Simulation summary

## Sc3Sb2S in P-3m1
r2SCAN, harmonic results
ratio of the lowest phonon gap's upper edge to its lower (1 if there is no gap) by r2SCAN: 1
zero-point energy by r2SCAN: 31.8 meV per atom
vibrational entropy at 298 K by r2SCAN: 195.0 J/(mol K)

## monoclinic Pt2Ni8Sb in C2/m
r2SCAN results
energy above hull: 55 meV/atom
cohesive energy: 4.71 eV/atom
states at Fermi level: 1.17 per eV per atom
unenhanced Sommerfeld coefficient: 30.4 mJ/(mol K²)
density: 12.13 g/cm³
formation energy with spin-orbit coupling: -0.064 eV/atom